orthorhombic Cu2ZnSiSe2S2 in Fmm2; DFT-r2SCAN; hole mass (along a): 0.41 m_e; hole mass (along c): 0.97 m_e; hole mass (along b): 2.3 m_e
tetragonal Rb2TlPuO6 in I4/mmm; DFT-r2SCAN; hole mass (in the ab plane): 4.6 m_e; hole mass (along c): 1.6 m_e
tetragonal BaTiN2 in P4/nmm; DFT-r2SCAN; hole mass (in the ab plane): 0.60 m_e
tetragonal CsAg5Te3 in P42/mnm; r²SCAN+rVV10; hole mass (in the ab plane): 4.5 m_e; hole mass (along c): 0.18 m_e
monoclinic Gd2Te4O11 in C2/c; DFT-r2SCAN; hole mass (at 6° from the normal to the ab plane): 1.1 m_e; hole mass (along b): 4.0 m_e; hole mass (at 6° from a): 5.7 m_e
monoclinic C4H3BrN2 in P21/c; r²SCAN+rVV10; hole mass (at 5° from a): 1.0 m_e; hole mass (along b): 2.3 m_e; hole mass (at 5° from the normal to the ab plane): 12 m_e
triclinic CaFe(NO)(CN)5·4H2O in P-1; r²SCAN+rVV10; hole mass (along a): 3.4 m_e
monoclinic RhPoBr in C2/m; r²SCAN+rVV10; hole mass (at 3° from a): 0.50 m_e; hole mass (along b): 1.8 m_e; hole mass (at 3° from the normal to the ab plane): 2.1 m_e
orthorhombic Ra3SrTe4 in Cmmm; r²SCAN+rVV10; hole mass (along b): 0.71 m_e; hole mass (along c): 0.73 m_e; hole mass (along a): 0.75 m_e
monoclinic AgPdO2 in P2/m; DFT-r2SCAN; hole mass (along b): 0.88 m_e; hole mass (at 9° from the normal to the bc plane): 1.4 m_e; hole mass (at 9° from c): 2.7 m_e
monoclinic Na2TiSe3 in P21/m; DFT-r2SCAN; hole mass (along b): 0.49 m_e; hole mass (at 9° from [101]): 1.3 m_e; hole mass (at 8° from [10−1]): 1.6 m_e
monoclinic Rb2TeO3 in C2/m; DFT-r2SCAN; hole mass (at 15° from the normal to the ab plane): 3.2 m_e; hole mass (at 15° from a): 8.0 m_e; hole mass (along b): 16 m_e
triclinic Na2CuAuF8 in P-1; DFT-r2SCAN; hole mass (along c): 1.2 m_e
monoclinic Rb3La2InS6 in C2/m; r²SCAN+rVV10; hole mass (at 4° from a): 2.2 m_e; hole mass (along b): 2.4 m_e; hole mass (at 4° from the normal to the ab plane): 5.3 m_e
NaMnBr3 in R-3; r²SCAN+U+rVV10; hole mass (in the ab plane): 3.4 m_e
monoclinic Mg2CrTaO6 in P21/m; r²SCAN+U; hole mass (along b): 1.5 m_e; hole mass (along c): 12 m_e
Lu2NCl3 in C2/m; r²SCAN+rVV10; hole mass (along b): 0.88 m_e
monoclinic RbTiSnCl6 in C2; r²SCAN+U+rVV10; hole mass (along b): 3.6 m_e; hole mass (normal to the bc plane): 9.4 m_e
La2NiO3F2 in Cccm; r²SCAN+U; hole mass (along c): 0.70 m_e; hole mass (along a): 1.3 m_e
K2AuInCl6 in P1; r²SCAN+rVV10; hole mass (at 21° from [01−1]): 4.2 m_e; hole mass (at 10° from the normal to the bc plane): 5.1 m_e; hole mass (at 21° from [011]): 9.7 m_e
monoclinic Rb2BaSrCl6 in P21/c; r²SCAN+rVV10; hole mass (normal to the ab plane): 3.5 m_e; hole mass (along b): 17 m_e; hole mass (along a): 20 m_e
monoclinic KCr(SeO4)2 in C2/m; DFT-r2SCAN; hole mass (along a): 3.7 m_e; hole mass (along b): 8.5 m_e
orthorhombic PbCuScSe3 in Cmcm; DFT-r2SCAN; hole mass (along a): 0.31 m_e; hole mass (along c): 1.1 m_e; hole mass (along b): 2.8 m_e
monoclinic C2HAgN4O2 in P21/c; r²SCAN+rVV10; hole mass (along b): 4.9 m_e; hole mass (at 2° from c): 5.4 m_e; hole mass (at 2° from the normal to the bc plane): 30 m_e